TaLi5O5 (C2/c, No. 15), absolute temperature 300 K by r²SCAN → median free path (heat carriers) 21 nm, median speed (heat carriers) 3.2 km/s, median lifetime (heat carriers) 6.3 ps
AlZrON glass (32.3 at.% Al, 10.2 at.% Zr, 34.5 at.% O and 23 at.% N) by r2SCAN with HSE06's shift (remark: a learned potential made the glass) → calculated Tauc gap 4.080 eV, refractive index at 633 nm 2.045